{"formula": "Mo₃HfTe₈", "sg": "Pm, No. 6", "xc": "rVV10", "conventional cell volume [Å³]": 325.9, "number of formula units Z": 1}
{"formula": "KSbS₂", "sg": "R3̄m, No. 166", "xc": "PBE", "conventional cell volume (hexagonal axes, 12 atoms) [Å³]": 319.4}
{"formula": "Ru2Rh", "sg": "C2/c", "xc": "r2SCAN", "conventional cell volume [Å³]": 162.5, "number of formula units Z": 4}
{"formula": "Ni2GeO4", "sg": "Fd-3m", "xc": "SevenNet-l3i5 (machine-learned potential)", "conventional cell volume (Z = 8) [Å³]": 574.6}
{"formula": "SnHf₂S₄Se₂", "sg": "P3m1, No. 156", "xc": "r²SCAN+D3(BJ)", "conventional cell volume [Å³]": 211.4, "number of formula units Z": 1, "volume per atom [Å³]": 23.49}
{"formula": "GaZnSbTe", "sg": "R3m, No. 160", "xc": "r²SCAN+rVV10", "conventional cell volume (hexagonal axes, Z = 3) [Å³]": 340.1, "volume per atom [Å³]": 28.34}
{"formula": "NbN", "sg": "P6₃mc, No. 186", "xc": "PW91", "conventional cell volume [Å³]": 53.98, "number of formula units Z": 2}
{"formula": "Cu₈Ni₃Co", "sg": "Pm3̄m, No. 221", "xc": "EAM (force field)", "conventional cell volume (12 atoms) [Å³]": 169.2}